Q: What does r²SCAN give for Mg3BN3 (P4/mmm) (at 300 K)?
A: The a-axis lattice thermal conductivity is 18 W m-1 K-1, the κ_lat (b axis) is 18 W m-1 K-1 and the phonon thermal conductivity parallel to c is 11 W m-1 K-1.